First-principles data

Y2Ru3Pt [R-3m]
functional: r2SCAN meta-GGA
width of the hyperbolic region: 0.00 eV
average interband ε₂ between 800 and 2500 nm: 61

BaCu2Sn2 [P4/nmm]
functional: r2SCAN meta-GGA
width of the hyperbolic region: 0.00 eV
average interband ε₂ between 800 and 2500 nm: 22

GdPdTl [P-62m]
functional: r2SCAN meta-GGA
width of the hyperbolic region: 0.00 eV
average interband ε₂ between 800 and 2500 nm: 30

Y2TiPt2In3 [Amm2]
functional: r2SCAN meta-GGA
width of the hyperbolic region: 0.00 eV
average interband ε₂ between 800 and 2500 nm: 39

Ni₆AsTe₂ [I4mm]
functional: r2SCAN meta-GGA
width of the hyperbolic region: 0.00 eV
average interband ε₂ between 800 and 2500 nm: 42

SrPtP₂ [P2/m]
functional: r2SCAN meta-GGA
width of the hyperbolic region: 0.00 eV
average interband ε₂ between 800 and 2500 nm: 4.8

Mg₄Ga₂Bi [I4̄m2]
functional: r2SCAN meta-GGA
width of the hyperbolic region: 0.00 eV
average interband ε₂ between 800 and 2500 nm: 50

BaRhIn₃ [Cmmm]
functional: r2SCAN meta-GGA
width of the hyperbolic region: 0.00 eV
average interband ε₂ between 800 and 2500 nm: 34

Mg2RhGa8 [P4/mmm]
functional: r2SCAN meta-GGA
width of the hyperbolic region: 0.00 eV
average interband ε₂ between 800 and 2500 nm: 74

Y₃Mg₃Ni₂ [C2/m]
functional: r2SCAN meta-GGA
width of the hyperbolic region: 0.00 eV
average interband ε₂ between 800 and 2500 nm: 35

Ca₃Pt₂In₃ [P6̄2m]
functional: r2SCAN meta-GGA
width of the hyperbolic region: 0.00 eV
average interband ε₂ between 800 and 2500 nm: 37

Sc3Ti [P63/mmc]
functional: r2SCAN meta-GGA
width of the hyperbolic region: 0.00 eV
average interband ε₂ between 800 and 2500 nm: 27

SrIn3 [Cmcm]
functional: r2SCAN meta-GGA
width of the hyperbolic region: 0.00 eV
average interband ε₂ between 800 and 2500 nm: 42

Sc₅TiPt₆ [Immm]
functional: r2SCAN meta-GGA
width of the hyperbolic region: 0.00 eV
average interband ε₂ between 800 and 2500 nm: 23

Ca₂Pt₃GaAl₄ [P4̄m2]
functional: r2SCAN meta-GGA
width of the hyperbolic region: 0.00 eV
average interband ε₂ between 800 and 2500 nm: 37

Ag₂Te₃ [Immm]
functional: r²SCAN+rVV10
width of the hyperbolic region: 2.67 eV
average interband ε₂ between 800 and 2500 nm: 18

Sr₃Ni₄Ir₂As₆ [Immm]
functional: r2SCAN meta-GGA
width of the hyperbolic region: 0.00 eV
average interband ε₂ between 800 and 2500 nm: 27

ScMg₃Ag₂ [P6₃/mmc]
functional: r2SCAN meta-GGA
width of the hyperbolic region: 0.00 eV
average interband ε₂ between 800 and 2500 nm: 36

Ba₆SeS₃Br₂ [C2/m]
functional: r²SCAN+rVV10
width of the hyperbolic region: 0.00 eV
average interband ε₂ between 800 and 2500 nm: 0.54

Ni₆Zn₅Sn [Cmmm]
functional: r2SCAN meta-GGA
width of the hyperbolic region: 0.00 eV
average interband ε₂ between 800 and 2500 nm: 23

Pt₂RhIn [P4/mmm]
functional: r2SCAN meta-GGA
width of the hyperbolic region: 0.00 eV
average interband ε₂ between 800 and 2500 nm: 34

AgCu2TeSe [P21/m]
functional: r2SCAN meta-GGA
width of the hyperbolic region: 0.16 eV
average interband ε₂ between 800 and 2500 nm: 9.4

Ni₂RhGa₃ [P4/mmm]
functional: r2SCAN meta-GGA
width of the hyperbolic region: 0.00 eV
average interband ε₂ between 800 and 2500 nm: 27

Sb₃O₇ [Imma]
functional: r2SCAN meta-GGA
width of the hyperbolic region: 1.29 eV
average interband ε₂ between 800 and 2500 nm: 0.19

TaMoSe₂S₂ [P6̄m2]
functional: r²SCAN+rVV10
width of the hyperbolic region: 0.16 eV
average interband ε₂ between 800 and 2500 nm: 1.6

Pd3P [Pnma]
functional: r2SCAN meta-GGA
width of the hyperbolic region: 0.00 eV
average interband ε₂ between 800 and 2500 nm: 37

SrNi₂As₂ [I4/mmm]
functional: r2SCAN meta-GGA
width of the hyperbolic region: 0.00 eV
average interband ε₂ between 800 and 2500 nm: 26

SrPd₂SiAs [I4mm]
functional: r2SCAN meta-GGA
width of the hyperbolic region: 0.00 eV
average interband ε₂ between 800 and 2500 nm: 20

YMg₁₁Ni [C2/m]
functional: r2SCAN meta-GGA
width of the hyperbolic region: 0.00 eV
average interband ε₂ between 800 and 2500 nm: 48

Ag₇Al₃ [C2/m]
functional: r2SCAN meta-GGA
width of the hyperbolic region: 0.00 eV
average interband ε₂ between 800 and 2500 nm: 22

Mg₆In₂N [P4/mmm]
functional: r2SCAN meta-GGA
width of the hyperbolic region: 0.00 eV
average interband ε₂ between 800 and 2500 nm: 38

MgPd₁₂Ag₃ [P4/mmm]
functional: r2SCAN meta-GGA
width of the hyperbolic region: 0.00 eV
average interband ε₂ between 800 and 2500 nm: 32